Simulation summary

C16H22Br6F2N2Si (P-1) was studied in r2SCAN+D3(BJ), where its unit-cell volume (49 atoms) equals 578.7 Å³.

Within r2SCAN+rVV10, Lu4SbAs3 (Pm-3m, #221) is found to have a unit-cell volume of 192.7 Å³ and a number of formula units Z of 1.

Within DFT-LDA, Cd4SSe2Te (P-4m2, #115) is found to have a unit-cell volume of 222.0 Å³ and a number of formula units Z of 1.

Within HSE06+D3, LiYCl4 (C2/m) is found to have a unit-cell volume (12 atoms) of 309.6 Å³.

Within r2SCAN meta-GGA, YIr2Zn3 (P6/mmm) is found to have a unit-cell volume (Z = 3) of 303.8 Å³ and a volume per atom of 16.88 Å³.

Within SevenNet-0 (machine-learned potential), HfSnO4 (I4_1/a, #88) is found to have a unit-cell volume of 279.5 Å³ and a number of atoms in the cell of 24.

LaRh2PtB (P4/mmm, #123) was studied in DFT (PBEsol), where its unit-cell volume equals 77.47 Å³ and its number of atoms in the cell equals 5.

pentacopper silicide (Amm2, #38) was studied in PET-MAD-S 1.6 (machine-learned potential), where its unit-cell volume equals 139.2 Å³, its number of atoms in the cell equals 12 and its volume per atom equals 11.60 Å³.

Within PET-MAD-S 1.6 (machine-learned potential), Ti3Ru2Cu (P4/mmm, #123) is found to have a unit-cell volume of 87.07 Å³ and a number of atoms in the cell of 6.

Ti2V3O10 (Pmn2_1, #31) was studied in r2SCAN+U, where its unit-cell volume equals 303.3 Å³ and its number of atoms in the cell equals 30.

TiNb2MoN4 (P-3m1, #164) was studied in DFT (PBEsol), where its unit-cell volume (Z = 1) equals 81.32 Å³ and its volume per atom equals 10.17 Å³.

Within r2SCAN+rVV10, LaCeN2I (P2_1/m, #11) is found to have a unit-cell volume of 245.1 Å³ and a number of formula units Z of 2.

Within r2SCAN+rVV10, KYNb6Cl18 (R3, #146) is found to have a unit-cell volume (hexagonal axes, 78 atoms) of 1874 Å³.

Within PET-MAD-S 1.6 (machine-learned potential), CaPbF4 (P4/mmm, #123) is found to have a unit-cell volume of 92.54 Å³, a number of formula units Z of 1 and a volume per atom of 15.42 Å³.

Ag2Ga2SSe3 (C2) was studied in SG4, where its unit-cell volume equals 368.5 Å³ and its number of atoms in the cell equals 16.

Within rVV10, SnAs2Se2Te2 (R3m, #160) is found to have a unit-cell volume (hexagonal axes) of 588.2 Å³ and a number of atoms in the cell of 21.